DFT results

Crystal	Space group	Case	Theory	Result
andalusite-type Al2GeO5	-	mobile electrons	r2SCAN + SOC	peak thermoelectric power factor per relaxation time at 900 K 13 ×10¹⁰ W/(m K² s)
As2AuCa2Cu	P-6m2	-	r2SCAN meta-GGA	incompressibility 69 GPa
Ga2Mg2S3Se2	P-3m1	-	r2SCAN+rVV10	G-modulus 24.7 GPa; modulus of elasticity in tension 62.2 GPa; ν 0.26; ρ 3.83 g/cm^3; bulk modulus of elasticity 39.5 GPa; universal anisotropy index A^U 1.4
La2Cu4Ga3Ge	P-4m2	-	r2SCAN meta-GGA	imaginary part of the interband dielectric function at 3 eV 8.7; imaginary part of the interband dielectric function at 5 eV 7.8
CoFeSi2Sr	I-4m2	+2.25% biaxial strain in the (001) plane	DFT (PBEsol)	volume per atom 16.4 A^3/atom
Al4Si9Sr7	Fmm2	-	r2SCAN meta-GGA	C11 91.3 GPa; C12 24.1 GPa; C13 21.1 GPa; C22 107 GPa; C23 29.5 GPa; C33 110 GPa
BaPdRuO6	P312	99Ru Mössbauer spectrum	r2SCAN meta-GGA	isomeric shift of ruthenium referred to Ru metal 0.26 mm/s; signed quadrupole coupling constant (QCC) of Ru 0.47 mm/s; Vzz(Ru) 6.12 ×10²¹ V/m²; quadrupole asymmetry parameter for ruthenium 0.76
ilmenite-type GeMgO3	-	p-type conduction	HSE06 + SOC	Seebeck coefficient (1e+18 cm⁻³ doping, 900 K) 895 uV/K; Seebeck coefficient (1e+19 cm⁻³ doping, 900 K) 696 uV/K; Seebeck coefficient (1e+20 cm⁻³ doping, 900 K) 498 uV/K; Seebeck coefficient (1e+21 cm⁻³ doping, 900 K) 302 uV/K
AsEu4Se3	I4/mmm	-	r2SCAN+rVV10	mean imaginary part of the interband dielectric function from 800 to 2500 nm 3.1
CdMgTe (62.5% Cd)–CdTe heterointerface, (110) orientation, at the in-plane lattice constant of CdTe	-	-	HSE06 + SOC	CBO (CdTe − Cd0.625Mg0.375Te) -0.319 eV; VBO (Cd0.625Mg0.375Te − CdTe) -0.236 eV; calculated band gap of Cd0.625Mg0.375Te 1.821 eV; calculated band gap of CdTe 1.266 eV
ordered Rb1.5Li0.5CuCl4	C2/m	-	r2SCAN+rVV10	energy above hull (E_hull) 72 meV/atom; atomization energy per atom 3.23 eV atom⁻¹; ρ 3.01 g/cm^3
In2Pd3Pt3	Pmmm	-	r2SCAN meta-GGA	lightness in the CIE L*a*b* color space 84; colour parameter a* 0.00; b* value 4; chroma (C*ab) 4